Calculated properties

Crystal; Space group; Case; Functional; Remark; Result
Ti3AlCN MAX phase; P-3m1, no. 164; neutral Ti-on-Al antisite (Ti_Al), 48-atom simulation cell; DFT-LDA; -; electronic density of states near the Fermi level (within about 0.4 eV) 0.480 states/eV per atom
Ta3Sn; Pm-3n; Co substituting for Sn, 6.25% Co; HSE12; -; electronic density of states near the Fermi level (within about 0.4 eV) 0.665 states/eV per atom
ZrIrAs; P31m, no. 157; neutral As-on-Ir antisite (As_Ir), 27-atom simulation cell; r2SCAN+rVV10; -; electronic density of states near the Fermi level (within about 0.4 eV) 0.442 states/eV per atom
Ti2Nb2MoCo3; P4mm, no. 99; (2+2) SL; DFT (PBEsol); -; "electronic density of states near the Fermi level (within about 0.4 eV) 1.057 states/eV per atom; spin polarization near the Fermi level 5.70 %; highest spin magnetic moment among all atomic sites 0.994 μB"
Cd2Sn2S3Te; P4mm, no. 99; -; DFT-LDA; -; electronic density of states near the Fermi level (within about 0.4 eV) 0.176 states/eV per atom
NpSbSe; P4/nmm, no. 129; neutral Sb-site vacancy (V_Sb), 24-atom simulation cell; DFT (PBEsol); -; "electronic density of states near the Fermi level (within about 0.4 eV) 2.064 states/eV per atom; spin polarization near the Fermi level 90.83 %; net spin magnetization integrated over the cell 30.53 μB; highest spin magnetic moment among all atomic sites 3.525 μB"
Ba3MgAg3; P-1, no. 2; neutral Mg-site vacancy (V_Mg), 28-atom simulation cell; DFT (PBEsol); -; electronic density of states near the Fermi level (within about 0.4 eV) 0.694 states/eV per atom
Ba4Sb3; I-43d, no. 220; -; optB88-vdW; -; electronic density of states near the Fermi level (within about 0.4 eV) 0.988 states/eV per atom
TaW4Ge2Si8; I4/mmm, no. 139; As-for-Ge substitution (As_Ge), doped with 12.5% arsenic; DFT (PBEsol); -; electronic density of states near the Fermi level (within about 0.4 eV) 0.201 states/eV per atom
V15PbAl8C8; P3m1; -; r2SCAN meta-GGA; -; electronic density of states near the Fermi level (within about 0.4 eV) 0.535 states/eV per atom
La4IrO7; C2/m, no. 12; uniaxial strain ε = -4.5% along [010]; vdW-DF-C09; -; electronic density of states near the Fermi level (within about 0.4 eV) 0.118 states/eV per atom
Mg2Y6Ga3Si; I4mm, no. 107; -2.4% (001) biaxial strain, out-of-plane dimension fixed; HISS; -; "electronic density of states near the Fermi level (within about 0.4 eV) 0.431 states/eV per atom; strain energy per atom 12.58 meV per atom; half-trace of the in-plane stress tensor (compression negative) -3.672 GPa"
Ca8PtIn2; P-1, no. 2; Sn-for-In substitution (Sn_In), 1 out of 6; HSE06 hybrid DFT; -; electronic density of states near the Fermi level (within about 0.4 eV) 0.537 states/eV per atom
Al10As3P5Sb2; Pm, no. 6; -; DFT (PBEsol); -; "electronic density of states near the Fermi level (within about 0.4 eV) 0.292 states/eV per atom; enthalpy of mixing ΔH_mix from the R-3m end members Al5As4Sb and Al5P4Sb 8.165 meV per atom"
ScPdSn; P-62c, no. 190; Cd-for-Pd substitution (Cd_Pd) (10-fold site), 1 out of 12; HSE06 hybrid DFT; doubtful; electronic density of states near the Fermi level (within about 0.4 eV) 0.223 states/eV per atom
V3GaC2; P6_3/mmc, no. 194; -; r2SCAN meta-GGA; -; electronic density of states near the Fermi level (within about 0.4 eV) 0.512 states/eV per atom
LiMgLa2Rh2Si4; C222, no. 21; -; r2SCAN+SOC; -; "electronic density of states near the Fermi level (within about 0.4 eV) 0.572 states/eV per atom; enthalpy of mixing ΔH_mix from the I-4m2 end members MgLaRhSi2 and LiLaRhSi2 12.22 meV per atom"
Zr2OsCo; R-3m, no. 166; (110)-plane biaxial strain: +3%; HISS; not the ground state; "electronic density of states near the Fermi level (within about 0.4 eV) 0.382 states/eV per atom; highest spin magnetic moment among all atomic sites 1.877 μB"
B2Al4N5P; P3m1, no. 156; -; BEEF-vdW; -; electronic density of states near the Fermi level (within about 0.4 eV) 0.080 states/eV per atom
L12 CrPd3; Pm-3m, no. 221; -1.5% axial strain along [001] at fixed cross-section; DFT-LDA; -; "electronic density of states near the Fermi level (within about 0.4 eV) 1.198 states/eV per atom; highest spin magnetic moment among all atomic sites 2.814 μB"
ZrTiN2; P4mm, no. 99; S-for-N substitution (S_N) (site 3 of 6), 1 out of 24; rev-vdW-DF2; -; electronic density of states near the Fermi level (within about 0.4 eV) 0.423 states/eV per atom
SrMg4AgZn2; R-3m, no. 166; -; HSE06 hybrid DFT; -; electronic density of states near the Fermi level (within about 0.4 eV) 0.352 states/eV per atom
W2TiMoTe8; P3m1; -; OFR2; -; electronic density of states near the Fermi level (within about 0.4 eV) 0.265 states/eV per atom
SrZn3Ga2; P6/mmm, no. 191; -; DFT (PBEsol); -; electronic density of states near the Fermi level (within about 0.4 eV) 0.344 states/eV per atom